Simulation summary

## Li2Cu2O(SO4)2 [P42]
DFT-r2SCAN results
magnetic moment per formula unit: 0.00 μB

## BiSbCr2O6 [R3]
DFT-PBE results
remark: another spin order may be lower
magnetic moment per formula unit: 6.0 μB

## K3AgWMo3O12 [R-3m]
DFT-r2SCAN results
magnetic moment per formula unit: 0.00 μB

## PbLu3V4O16 [I-42d]
DFT-r2SCAN results
magnetic moment per formula unit: 1.00 μB

## Ba2Zr2Ni3O8 [I4/mmm]
DFT-PBEsol results
magnetic moment per formula unit: 0.27 μB

## La2Dy3Pt4 [P21/c]
DFT-r2SCAN results
remark: 4f moments left out
magnetic moment per formula unit: 0.00 μB

## Nb5Mo4Fe [P4/mmm]
DFT-r2SCAN results
magnetic moment per formula unit: 1.14 μB

## Ho6Hf2N7 [Fm-3m]
DFT-r2SCAN results
remark: 4f moments left out
magnetic moment per formula unit: 0.00 μB

## La3Pt3In3H2 [P-62m]
DFT-r2SCAN results
magnetic moment per formula unit: 0.00 μB

## Mn2NBr [R-3m]
DFT-r2SCAN results
magnetic moment per formula unit: 0.00 μB

## YIrGa2 [Cmcm]
DFT-r2SCAN results
magnetic moment per formula unit: 0.00 μB

## MgTi36InSi16N18 [P-6m2]
DFT-r2SCAN results
magnetic moment per formula unit: 0.00 μB

## Sr3NiO4 [R-3c]
DFT-PBEsol results
remark: other calculations of this phase find no net moment
magnetic moment per formula unit: 2.0 μB

## Co3PtAl4 [Im-3m]
DFT (LDA) results
remark: another spin order may be lower
magnetic moment per formula unit: 1.07 μB

## In2AsN [Pna21]
r2SCAN+rVV10 results
magnetic moment per formula unit: 0.00 μB

## BaMo(BO3)2 [P-1]
r2SCAN+U results
magnetic moment per formula unit: 0.00 μB

## ZrVCu2Pb4 [P4mm]
WC results
remark: another spin order may be lower
magnetic moment per formula unit: 2.39 μB

## 1T-VTe2
rev-vdW-DF2 results
remark: other calculations of this phase find no net moment
magnetic moment per formula unit: 0.75 μB

## MgMnPd2 [Pmma]
DFT-r2SCAN results
magnetic moment per formula unit: 0.00 μB

## KSr2Br5 [I4/mcm]
DFT-r2SCAN results
magnetic moment per formula unit: 0.00 μB

## K2MnNiF8 [P21/c]
PBE+U results
remark: another spin order may be lower
magnetic moment per formula unit: 5.00 μB

## LaOs4B4 [P42/n]
DFT-r2SCAN results
magnetic moment per formula unit: 0.00 μB

## GeH2 [Cmcm]
r2SCAN+rVV10 results
magnetic moment per formula unit: 0.00 μB

## HgPd(CN)2 [Imm2]
r2SCAN+rVV10 results
magnetic moment per formula unit: 0.00 μB

## AgHg2GaS4 [I-42m]
DFT-r2SCAN results
magnetic moment per formula unit: 0.00 μB

## Nb3MoSe8 [Pm]
rev-vdW-DF2 results
magnetic moment per formula unit: 0.00 μB

## calcite-type FeBO3
DFT-r2SCAN results
magnetic moment per formula unit: 0.00 μB

## Pt2Fe7 [P-31m]
TM results
remark: another spin order may be lower
magnetic moment per formula unit: 19.84 μB

## BiAlRuO6 [P42nm]
DFT-r2SCAN results
magnetic moment per formula unit: 0.00 μB

## CdSnAsP [I212121]
r2SCAN+rVV10 results
magnetic moment per formula unit: 0.00 μB

## Cs2NaTlW2O8 [P3m1]
DFT-HSE06 results
magnetic moment per formula unit: 0.00 μB

## Nb4VSi3 [P-31m]
DFT-r2SCAN results
magnetic moment per formula unit: 0.00 μB